Computed values

Task: estimate the r2SCAN result for InAu2Bi (Pm, No. 6) (remark: doubtful: it relaxed to a cell whose proportions differ from the given one's by over 8%).
Answer: cell volume V (4 atoms) 92.37 Å³

Task: estimate the PBE result for Cr5FeAs3 (Imm2).
Answer: conventional cell volume (Z = 4) 480.2 Å³

Q: What does r2SCAN give for CaMnPH (P4/nmm, No. 129)?
A: The unit cell volume is 126.2 Å³ and the number of atoms in the cell is 8.

Q: What does PBE give for TiSi (titanium monosilicide) (Cmmm, No. 65)?
A: The cell volume is 58.57 Å³, the number of atoms in the cell is 4 and the volume per atom is 14.64 Å³.